Simulation summary

Formula, Space group, Method, Result
AgNbSe₃, "Cmcm, no. 63", DFT (r2SCAN), volume of the conventional unit cell (20 atoms) 428.7 Å³
calcium tetrafluoroborate, "Pnma, no. 62", DFT (r2SCAN), unit cell volume (44 atoms) 553.5 Å³
BiBS3, R-3, HSE06+D3, "cell volume V (hexagonal axes, Z = 6) 646.5 Å³"
AcSCl, "F4̄3m, no. 216", hybrid DFT (HSE06), unit cell volume (12 atoms) 348.2 Å³; volume per atom 29.02 Å³
silver monoiodide, "F4̄3m, no. 216", BLYP, conventional cell volume (8 atoms) 316.8 Å³
LiCoIn₂, "Fm3̄m, no. 225", DFT (r2SCAN), cell volume V 259.4 Å³; number of atoms in the cell 16
Rb₂BaCrBr₆, "P1̄, no. 2", r2SCAN+rVV10, conventional cell volume (Z = 2) 677.8 Å³; volume per atom 33.89 Å³
BaHf₂As₂, "I4/mmm, no. 139", DFT (LDA), unit cell volume (Z = 2) 241.8 Å³; volume per atom 24.18 Å³
La3Ga5VO14, P321, PBE+U, cell volume V 307.3 Å³; number of atoms in the cell 23
silver vanadium trioxide, "Fmmm, no. 69", DFT (r2SCAN), volume of the unit cell (Z = 8) 644.8 Å³; volume per atom 16.12 Å³
Zr4SnC2As, P-6m2, DFT (r2SCAN), conventional cell volume (Z = 1) 138.5 Å³
Hf₄NiIr₃, "Amm2, no. 38", DFT (r2SCAN), unit cell volume (16 atoms) 278.6 Å³
BaOsTeO₆, "P312, no. 149", DFT (r2SCAN), unit cell volume (9 atoms) 140.8 Å³
A15 Mo₃Ge, -, DFT (PBEsol), unit cell volume (8 atoms) 117.8 Å³
PdPtInPb, Cmcm, DFT (PBEsol), volume of the unit cell (16 atoms) 307.4 Å³
SrCa3N4H2, P1, hybrid DFT (HSE06), unit cell volume 155.3 Å³; number of atoms in the cell 10
Sr₃Ga₂O₆, "P1, no. 1", DFT (r2SCAN), unit cell volume (33 atoms) 534.9 Å³
CuSbF₂Cl₂, "P4mm, no. 99", PBE+D3(BJ), volume of the unit cell (Z = 1) 106.8 Å³
Sr₁₆Cu₈O₂₃, "P1̄, no. 2", r2SCAN+U, unit cell volume (Z = 1) 696.5 Å³
SrMgSn, F-43m, DFT (r2SCAN), conventional cell volume (Z = 4) 404.5 Å³
zirconium sulfocarbide MAX phase, "P6₃/mmc, no. 194", DFT (PBEsol), unit cell volume 120.4 Å³; number of formula units Z 2
thorium monosilicide, "Pm3̄m, no. 221", DFT (r2SCAN), conventional cell volume 48.13 Å³; number of formula units Z 1; volume per atom 24.07 Å³
KSbS2, C2/c, DFT (PBE), cell volume V 498.3 Å³; number of atoms in the cell 16
zinc aluminum selenide, "R3m, no. 160", optB88-vdW, "cell volume V (hexagonal axes, Z = 3) 502.6 Å³"
Sn₂Pb₂SiGe₅, "C2, no. 5", MACE-MPA-0 (machine-learned potential), cell volume 568.8 Å³; number of formula units Z 2; volume per atom 28.44 Å³
BaSn₂PAs, "P4mm, no. 99", DFT (r2SCAN), unit cell volume (5 atoms) 170.5 Å³; volume per atom 34.11 Å³
Ca₃Ir₄Ga₇, "C2/m, no. 12", DFT (r2SCAN), unit cell volume (28 atoms) 511.6 Å³
Ga₅P₂As₂Sb, "R3m, no. 160", SCAN+rVV10, conventional cell volume (hexagonal axes) 679.6 Å³; number of formula units Z 3
ErCd₂In, "Cmcm, no. 63", DFT (r2SCAN), unit-cell volume 369.1 Å³; number of atoms in the cell 16
NaAg₄F₇, "P1, no. 1", DFT (r2SCAN), cell volume (Z = 1) 167.6 Å³
Sc₇N, "P2₁, no. 4", DFT (r2SCAN), unit cell volume 346.7 Å³; number of formula units Z 2
CdHgSeTe, "R3m, no. 160", DFT (PBEsol), unit-cell volume (hexagonal axes) 375.2 Å³; number of formula units Z 3; volume per atom 31.27 Å³